- fluorite-type Ga2Au: r²SCAN unit cell volume 227.2 Å³, number of atoms in the cell 12
- Fe2Pd5 (I4/mmm): r²SCAN unit cell volume 199.6 Å³, number of atoms in the cell 14
- Al6MgSiC4O4 (Pm, No. 6): r²SCAN unit cell volume 177.6 Å³, number of atoms in the cell 16
- ZrTaNbN3 (Cm): PBE unit cell volume (24 atoms) 267.9 Å³